r²SCAN+rVV10 gives Mg3Rb2SiAs4 [C222] a B/G of 1.54, a longitudinal wave speed cL of 3.82 km/s, a transverse wave speed cT of 2.26 km/s, a mean sound velocity vm of 2.50 km/s, a Debye temperature of 249 K and a κ_min of 0.52 W/m·K.

r2SCAN gives Pt2AuSn4 [R-3m] an incompressibility of 105 GPa.

r2SCAN predicts that Y2Sc3Rh2 intermetallic [C2/m] has a rigidity modulus of 26.6 GPa, a Young's modulus E of 70.7 GPa, a Poisson ratio (ν) of 0.33, a D_calc of 5.35 g/cm^3, a bulk modulus (K) of 68.5 GPa and an elastic anisotropy (universal index) of 0.48.

When AgGaS2 (chalcopyrite, I-42d) is measured, the band gap is 2.68 eV. rMS-RPBEl predicts that silver gallium sulfide (AgGaS2) [R-3m] (remark: doubtful: the gap is so narrow that the bands may be crossed or inverted) has a calculated energy band gap of 0.14 eV.